Calculated properties

1. RbCrI3 (C2/m, monoclinic): HSE12 largest local spin magnetic moment μ_spin 3.859 μB
2. K2VBr6 (Fm-3m), spins alternating (001) planes: r2SCAN largest local spin magnetic moment μ_spin 1.079 μB